Calculated properties

The (10-10) surface of Ce2N2Se (P-3m1) (ending in half a plane of Se over CeN, from the bulk band edges) was studied in r²SCAN, where its conduction band minimum below the vacuum level equals 4.2 eV.
Within r²SCAN, CePu2H8 (Immm) is found to have a nearest-neighbour Pu–H distance of 2.29 Å, a nearest-neighbour Ce–H distance of 2.33 Å and a H–H nearest-neighbor distance of 2.34 Å.
Within r²SCAN, RaSi$_2$O$_2$N$_2$ (Pbcn) is found to have a nearest-neighbour Si–O distance of 1.61 Å, a nearest-neighbour Si–N distance of 1.74 Å and a nearest-neighbour Ra–O distance of 2.81 Å.
LiAgSnN2 (P-4m2) was studied in LDA (remark: without LO-TO splitting), where its highest phonon wavenumber at q = 0 (without LO–TO splitting) equals 577 cm^-1.
Pt(111) on Cu(111), lattice match 3 was studied in r2SCAN+rVV10, where its interfacial work of separation equals 4.10 J m⁻², its shortest distance across the interface equals 2.42 Å and its work function difference (Pt minus Cu) equals 0.770 eV.
Within r²SCAN, Al$_7$As$_3$Sb$_4$ (R3m) is found to have an electron effective mass of 0.18 m_e.
MgB$_9$N(0001) on a MgAl$_2$O$_4$(111) substrate was studied in r2SCAN+rVV10 with HSE06 band edges, where its VBO (MgB$_9$N relative to MgAl$_2$O$_4$) equals 3.44 eV and its CBO (MgB$_9$N relative to MgAl$_2$O$_4$) equals -1.48 eV.
Within HSE06, ZnMnS$_2$ (zinc manganese sulfide) (P$\bar{4}$m2) (temperature: 300) is found to have a four-phonon scattering fraction for heat-carrying phonons at 300 K (BTE, HSE06) of 20.7 % and a MFP below which phonons contribute 50% of κ$_{lat}$ at 300 K (HSE06, BTE) of 273.1 nm.
Within r²SCAN, Ge(TeO$_3$)$_2$ (P2$_1$/c) is found to have a second-order elastic constant C$_{46}$ of 8.5 GPa.
Within r²SCAN, LaMgPt2Zn2 (P-3m1) is found to have a resistivity–mean free path product along the worst axis of 26.6 ×10⁻¹⁶ Ω m².
Li$_2$HgP$_4$O$_{12}$ (P2$_1$/c) was studied in HSE06, where its computed smallest direct gap equals 5.27 eV, its computed band gap with SOC equals 5.20 eV and its computed lowest direct bandgap including spin-orbit interaction equals 5.20 eV.
Within PBEsol+DMFT, SrCo$_2$GeP (Fmm2) (Fmm2-type ordering) is found to have a long-time d-shell moment in the paramagnet (maximum over sites) of 0.248 μ_B, a max. d-shell μ$_{inst}$ of 1.390 μ_B and a QP mass enhancement of 1.411.
TiTe$_2$ (titanium telluride) (R$\bar{3}$m) was studied in r2SCAN+D3(BJ), where its minimum optical phonon frequency ω$_{min}$ at the Γ point (imaginary modes negative) equals 99.51 cm^-1.
Within PET-OMat-S (machine-learned potential), the (100) surface plane of W$_7$Mo$_5$ intermetallic (C2/m) (t$_{film}$ = 20.0 Å) is found to have a surface energy γ of 3.0 J m⁻².
Within r²SCAN, Ba4YbRu3O12 (Cm) (at 600 K) is found to have a percentage ratio of third-order to harmonic forces under classical thermal sampling of 24, a percentage share of four-phonon interactions in the scattering of heat-conducting phonons of 19 and a tunnelling contribution as a percentage of thermal conductivity of 38.
Within r2SCAN+rVV10, glassy (In$_2$O$_3$)$_{0.342}$(SnO$_2$)$_{0.658}$ (remark: a learned potential made the glass; this method failed its lab check; its conductivities tend to be low) is found to have a κ$_{AF}$ at 600 K of 0.917 W/m·K.
Within r²SCAN, Ag$_2$CrO$_4$ (silver chromium oxide) (Pnma) is found to have an average Bader volume of Ag of 17.7 Å3, an average Bader volume of Cr of 7.1 Å3 and an average Bader volume of O of 13.3 Å3.
A carbon-for-silicon substitution ($\mathrm{C_{Si}}$) in β-FeSi$_2$ (Wyckoff position 16g (0.13, 0.04, 0.73), chemical potential limit giving the lowest defect formation energy) was studied in r2SCAN with HSE06 band edges, where its formation energy for E$_F$ in the middle of the band gap equals 3.34 eV.
Within HSE06+D3(BJ), In2Ga2S3Te (Cm) is found to have an electron effective mass of 0.19 m_e.
Within r2SCAN+rVV10, Cs$_3$HgBr$_5$ (cesium mercury bromide) (Pnma) is found to have an electron effective mass m$_n$* (density of states) of 0.65 m_e, a 300 K effective density of conduction-band states N$_C$ of 1.3e+19 cm^-3, a gap to the next-higher conduction band of 0.18 eV, a hole effective mass m$_h$* of 7.2 m_e, a density-of-states mass m$_d$* for holes of 5.0 m_e and a N$_V$ (300 K) of 2.8e+20 cm^-3.
Sn$_2$SiGe$_3$Se$_{12}$ (P1) was studied in MACE-MPA-0 (machine-learned potential), where its volume equals 30 Å3/atom.
Bi$_2$SO$_6$ (Ccce) was studied in MACE-MPA-0 (machine-learned potential), where its compression modulus equals 131 GPa.
Within r²SCAN, TbNi4P2 (P42/mnm) is found to have a volume-specific absorption cross-section σ$_{abs}$/V of a small sphere in H₂O (400–700 nm) of 21 μm²/μm³ and a volume-specific absorption cross-section σ$_{abs}$/V of a small sphere in H₂O (700–1350 nm) of 6.4 μm²/μm³.
Within r²SCAN, Ta$_2$Nb$_3$W$_3$ intermetallic (Immm) is found to have a computed E$_{gap}$ of 0.0 eV.